First-principles data

Hf4AuZnC2 (hafnium gold zinc carbide) (P-6m2) by DFT-r2SCAN => DOS at the Fermi level (SOC included) 0.51 per eV per atom
Tl2AlCr2Se6 (C2/m) by DFT-r2SCAN => DOS at the Fermi level (SOC included) 0.28 per eV per atom
Mg-Ir-Pt compound Mg4IrPt3 (P4/mmm) by DFT-r2SCAN => DOS at the Fermi level (SOC included) 0.31 per eV per atom, cohesive energy including spin-orbit coupling 4.31 eV per atom
IrPt3Ge4 (Pm) by DFT-r2SCAN => DOS at the Fermi level (SOC included) 0.28 per eV per atom
NdIrGe2 (Immm) by DFT-r2SCAN => DOS at the Fermi level (SOC included) 0.35 per eV per atom
ordered Hf0.5Zr0.5Zn (P4/mmm) by DFT-r2SCAN => DOS at the Fermi level (SOC included) 0.18 per eV per atom, cohesive energy including spin-orbit coupling 3.92 eV per atom
Ba2Au4GaGe3 (barium gold gallium germanide) (P-4m2) by DFT-r2SCAN => DOS at the Fermi level (SOC included) 0.43 per eV per atom
LaPd4Sb (lanthanum palladium antimonide) (Cmmm) by DFT-r2SCAN => DOS at the Fermi level (SOC included) 0.45 per eV per atom
Sc-Ir-Ga compound ScIr4Ga3 (P4/mmm) by DFT-r2SCAN => DOS at the Fermi level (SOC included) 0.23 per eV per atom
Hf4NbC5 (hafnium niobium carbide) (R-3m) by DFT-r2SCAN => DOS at the Fermi level (SOC included) 0.22 per eV per atom, cohesive energy including spin-orbit coupling 7.86 eV per atom
SbSe2 (P-3m1) by r²SCAN+rVV10 => DOS at the Fermi level (SOC included) 0.53 per eV per atom
Ba-Mg-Pt compound BaMg5Pt2 (Immm) by DFT-r2SCAN => DOS at the Fermi level (SOC included) 0.54 per eV per atom
YIrAl4Si2 (yttrium iridium aluminum silicide) (P4/mmm) by DFT-r2SCAN => DOS at the Fermi level (SOC included) 0.25 per eV per atom, cohesive energy including spin-orbit coupling 4.88 eV per atom
BiPt2Te3 (bismuth platinum telluride) (P-3m1) by r²SCAN+rVV10 => DOS at the Fermi level (SOC included) 0.34 per eV per atom
Sr2ZnReO6 (strontium zinc rhenium oxide) (I4/m) by DFT-r2SCAN => DOS at the Fermi level (SOC included) 0.24 per eV per atom
Pu2Pt2Sn (P4/mbm) by DFT-r2SCAN => DOS at the Fermi level (SOC included) 1.42 per eV per atom
Co2PuI8 (cobalt plutonium iodide) (P-1) by r²SCAN+U+rVV10 => DOS at the Fermi level (SOC included) 0.46 per eV per atom
NaNiUS3 (sodium nickel uranium sulfide) (Cmcm) by DFT-r2SCAN => DOS at the Fermi level (SOC included) 0.31 per eV per atom
Ni2TeO6 (P42/mnm) by r²SCAN+U => DOS at the Fermi level (SOC included) 0.17 per eV per atom
Ba4IrAg (C2/c) by DFT-r2SCAN => DOS at the Fermi level (SOC included) 0.40 per eV per atom
HfZr2Au6 (C2/m) by DFT-r2SCAN => DOS at the Fermi level (SOC included) 0.44 per eV per atom
La2NiIr4P3 (lanthanum nickel iridium phosphide) (P-4m2) by DFT-r2SCAN => DOS at the Fermi level (SOC included) 0.32 per eV per atom, cohesive energy including spin-orbit coupling 5.77 eV per atom
Rb2Ir3NbO12 (C2) by DFT-r2SCAN => DOS at the Fermi level (SOC included) 0.30 per eV per atom, cohesive energy including spin-orbit coupling 4.82 eV per atom
MgNi6Sn (P-6m2) by DFT-r2SCAN => DOS at the Fermi level (SOC included) 0.71 per eV per atom